r2SCAN predicts that alpha-gadolinium metaborate has an absolute energy difference between the majority- and minority-spin VBMs of 0.10 eV.